DFT results

When In2BP2Sb in P3m1 is calculated with DFT (PBEsol), the unit cell volume (Z = 1) is 138.6 Å³. When Ga$_3$AlP$_3$N in No. 6 is calculated with hybrid DFT (HSE06), the unit cell volume is 140.8 Å³ and the number of atoms in the cell is 8. When MnPd$_4$Pt in No. 12 is calculated with DFT (PBEsol) (remark: not the ground state), the unit cell volume (Z = 2) is 173.8 Å³. When Hf2ZrGeO8 in Pmm2 is calculated with SevenNet-l3i5 (machine-learned potential), the unit cell volume is 134.6 Å³ and the number of formula units Z is 1.